Computed values

r2SCAN+U run on K2ZnNiF6 (space group P4/mmm) finished: volume of the conventional unit cell (Z = 1) = 130.8 Å³
rVV10 run on V2Pt2Se5Te3 (space group P3m1) finished: volume of the conventional unit cell = 284.9 Å³, number of formula units Z = 1, volume per atom = 23.74 Å³
HSE run on Cs4K3RbCd8Sb4As4 (space group P1) finished: volume of the conventional unit cell = 800.4 Å³, number of atoms in the cell = 24, volume per atom = 33.35 Å³
PET-OMat-S (machine-learned potential) run on Al6PAs5 (space group P-4m2) finished: volume of the conventional unit cell (12 atoms) = 276.9 Å³, volume per atom = 23.07 Å³
GGA-PBEsol run on PbCdSeTe (space group P3m1) finished: volume of the conventional unit cell (4 atoms) = 140.3 Å³
r2SCAN+rVV10 run on ScHf3Si4 (space group Pm) finished: volume of the conventional unit cell (8 atoms) = 136.1 Å³
OFR2 run on NiSiGe (space group Pmn21) finished: volume of the conventional unit cell = 85.66 Å³, number of atoms in the cell = 6, volume per atom = 14.28 Å³
r2SCAN0+SOC run on Rb2KInBr4 (space group P2/m) finished: volume of the conventional unit cell (Z = 1) = 310.6 Å³
GGA-PBEsol run on NbV3N5 (space group Cm) finished: volume of the conventional unit cell = 170.5 Å³, number of formula units Z = 2
GGA-PBEsol run on Ba3ZrSn2O9 (space group P-3m1) finished: volume of the conventional unit cell (Z = 1) = 212.9 Å³
EAM (force field) run on Ni2CuTi5 (space group Imm2) finished: volume of the conventional unit cell = 245.3 Å³, number of formula units Z = 2
PBEsol+D3(BJ)-ATM run on Ga3BN3P (space group P3m1) finished: volume of the conventional unit cell = 90.95 Å³, number of formula units Z = 1